First-principles data

Cu3MnO6 in Cmmm
functional: HSE06
largest absolute integrated magnetization in any Mn atomic sphere: 3.40 μ_B
largest absolute integrated magnetization in any Cu atomic sphere: 1.08 μ_B
largest absolute integrated magnetization in any O atomic sphere: 0.32 μ_B

Ag₂CrO₅ in C2/c, #15
functional: HSE06
largest absolute integrated magnetization in any O atomic sphere: 0.45 μ_B
largest absolute integrated magnetization in any Ag atomic sphere: 0.36 μ_B

Tl-2212 (Tl-2212)
functional: HSE06
largest absolute integrated magnetization in any Cu atomic sphere: 0.65 μ_B

Li₂MgMnF₆ in R3, #146
functional: HSE06
largest absolute integrated magnetization in any Mn atomic sphere: 4.24 μ_B